At the r²SCAN level, tetragonal CdSn2Te3(1 0 0) surface in I4/mmm (8.8-Å-thick slab) shows a surface energy of 0.2 J/m2. At the HSE level, a neutral vacancy on the zirconium sublattice (site 2 of 2) in trigonal Pb3Zr2TiO9 in P3m1 (30-atom cell, chemical potentials of the pure elements) (remark: doubtful: it includes the strain energy of another functional's geometry) shows a formation energy of 16.1 eV.